Simulation summary

Rb2PtC4N4 (Imma)
functional: r²SCAN+rVV10
volume of the conventional unit cell (44 atoms): 892.3 Å³

MnRu2CoGe2 (P3m1)
functional: SevenNet-l3i5 (machine-learned potential)
unit cell volume: 79.32 Å³
number of atoms in the cell: 6

PtNi8Co2 (C2/m)
functional: r2SCAN
conventional cell volume: 242.9 Å³
number of atoms in the cell: 22

Al6Ge4O15 (R3)
functional: r2SCAN
volume of the conventional unit cell (hexagonal axes, 75 atoms): 825.8 Å³

NiNb2 (C2/m)
functional: optPBE-vdW
volume of the unit cell: 94.19 Å³
number of formula units Z: 2

CGe2Si2 (R3m)
functional: r2SCAN
unit-cell volume (hexagonal axes): 506.3 Å³
number of formula units Z: 6
volume per atom: 16.88 Å³

W2MoTa (Fm-3m)
functional: HISS
volume of the conventional unit cell: 257.1 Å³
number of formula units Z: 4

TiCaCl5 (C2/c)
functional: r2SCAN
unit-cell volume (28 atoms): 750.4 Å³
volume per atom: 26.80 Å³

MnCoP (Pnma)
functional: PBEsol
unit-cell volume (Z = 4): 130.0 Å³

Mo3Al (Immm)
functional: LDA
unit cell volume (Z = 2): 118.9 Å³
volume per atom: 14.86 Å³

Ba2Pt8Ag2Zn7 (C2/m)
functional: r2SCAN
volume of the conventional unit cell (Z = 2): 670.3 Å³

TaMoCN (Pmn21)
functional: r2SCAN
volume of the conventional unit cell: 83.48 Å³
number of atoms in the cell: 8
volume per atom: 10.44 Å³

Zr2Ir6B (Fm-3m)
functional: HSE06
conventional cell volume: 521.5 Å³
number of atoms in the cell: 36

NaAgSnI4 (Imma)
functional: r²SCAN+rVV10
unit cell volume: 1048 Å³
number of atoms in the cell: 28

Li2La8Si6O26 (P-6)
functional: r2SCAN
unit cell volume (Z = 1): 598.1 Å³

MgCd5S5Se (P3m1)
functional: r2SCAN
volume of the unit cell: 306.7 Å³
number of atoms in the cell: 12

TaNaTe2 (P6_3/mmc)
functional: r2SCAN
cell volume: 201.9 Å³
number of formula units Z: 2
volume per atom: 25.24 Å³

TlNi5F12 (Cmmm)
functional: PBE+U
conventional cell volume (Z = 2): 455.4 Å³
volume per atom: 12.65 Å³

Zn8Ge8Sb15As (C2)
functional: HSEsol
unit cell volume: 1749 Å³
number of atoms in the cell: 64

TiHfSeTe3 (Pm)
functional: rev-vdW-DF2
unit cell volume: 162.0 Å³
number of formula units Z: 1

Ge2InSbTe5 (R3m)
functional: rev-vdW-DF2
volume of the unit cell (hexagonal axes): 813.5 Å³
number of formula units Z: 3
volume per atom: 30.13 Å³

Pd10SeS (P-1)
functional: PET-OMat-S (machine-learned potential)
cell volume (12 atoms): 184.9 Å³

Al4Cu2Fe (I4/mmm)
functional: r2SCAN
unit-cell volume (Z = 2): 195.7 Å³
volume per atom: 13.98 Å³

Cu8P (I4/mmm)
functional: PBEsol
conventional cell volume (Z = 2): 205.4 Å³
volume per atom: 11.41 Å³